| crystal | symmetry | functional | isochoric molar heat capacity at 50 K [J/(mol K)] | isochoric molar heat capacity at 100 K [J/(mol K)] | isochoric molar heat capacity at 200 K [J/(mol K)] | isochoric molar heat capacity at 298 K [J/(mol K)] | isochoric molar heat capacity at 600 K [J/(mol K)] | isochoric molar heat capacity at 1000 K [J/(mol K)] |
|---|---|---|---|---|---|---|---|---|
| K6CoSe4 | P63mc | r2SCAN+rVV10 | 123 | 214 | 257 | 266 | 273 | 274 |